DFT results

- Tl3YAs2O6 (No. 164): r2SCAN shifted to the HSE06 gap onset of direct absorption at 1 per μm 3.61 eV, calculated onset above band gap 0.09 eV, onset of direct absorption at 10 per μm 4.00 eV, direct absorption at 589 nm 0.00 per μm, efficiency of an ideal solar cell 0.5 μm thick by direct absorption 0.9 %
- Li5Fe3O2F10 (P1): r2SCAN+U shifted to the HSE06 gap onset of direct absorption at 1 per μm 3.20 eV, calculated onset above band gap 0.32 eV, onset of direct absorption at 10 per μm 3.84 eV, direct absorption at 589 nm 0.00 per μm, efficiency of an ideal solar cell 0.5 μm thick by direct absorption 1.9 %
- SrCa2O3 (No. 164): r2SCAN shifted to the HSE06 gap onset of direct absorption at 1 per μm 5.31 eV, calculated onset above band gap 0.31 eV, onset of direct absorption at 10 per μm 5.51 eV, direct absorption at 589 nm 0.00 per μm, efficiency of an ideal solar cell 0.5 μm thick by direct absorption 0.0 %
- NaBa4Ge3S10Cl (No. 173): r2SCAN+rVV10 shifted to the HSE06 gap onset of direct absorption at 1 per μm 3.45 eV, calculated onset above band gap 0.43 eV, onset of direct absorption at 10 per μm 4.27 eV, direct absorption at 589 nm 0.00 per μm, efficiency of an ideal solar cell 0.5 μm thick by direct absorption 2.2 %
- La2P4O13 (No. 15): r2SCAN shifted to the HSE06 gap onset of direct absorption at 1 per μm 7.27 eV, calculated onset above band gap 0.03 eV, onset of direct absorption at 10 per μm 7.64 eV, direct absorption at 589 nm 0.00 per μm, efficiency of an ideal solar cell 0.5 μm thick by direct absorption 0.0 %
- Cr3(PO4)2 (No. 2): r2SCAN+U shifted to the HSE06 gap onset of direct absorption at 1 per μm 4.51 eV, calculated onset above band gap 0.17 eV, onset of direct absorption at 10 per μm 6.38 eV, direct absorption at 589 nm 0.00 per μm, efficiency of an ideal solar cell 0.5 μm thick by direct absorption 0.0 %
- Sr2SiS8O28 (No. 14): r2SCAN shifted to the HSE06 gap onset of direct absorption at 1 per μm 8.42 eV, calculated onset above band gap 1.22 eV, onset of direct absorption at 10 per μm 8.97 eV, direct absorption at 589 nm 0.00 per μm, efficiency of an ideal solar cell 0.5 μm thick by direct absorption 0.0 %
- Cs3HoTm2Se6 (No. 12): r2SCAN+rVV10 shifted to the HSE06 gap (remark: 4f levels left out) onset of direct absorption at 1 per μm 3.39 eV, calculated onset above band gap 0.82 eV, onset of direct absorption at 10 per μm 3.48 eV, direct absorption at 589 nm 0.00 per μm, efficiency of an ideal solar cell 0.5 μm thick by direct absorption 1.3 %
- Tl2SrThCl8 (No. 47): r2SCAN+rVV10 shifted to the HSE06 gap onset of direct absorption at 1 per μm 4.48 eV, calculated onset above band gap 0.19 eV, onset of direct absorption at 10 per μm 5.12 eV, direct absorption at 589 nm 0.00 per μm, efficiency of an ideal solar cell 0.5 μm thick by direct absorption 0.0 %
- ordered Hf0.5Zr0.5O2 (No. 125): r2SCAN shifted to the HSE06 gap onset of direct absorption at 1 per μm 6.20 eV, calculated onset above band gap 0.70 eV, onset of direct absorption at 10 per μm 6.34 eV, direct absorption at 589 nm 0.00 per μm, efficiency of an ideal solar cell 0.5 μm thick by direct absorption 0.0 %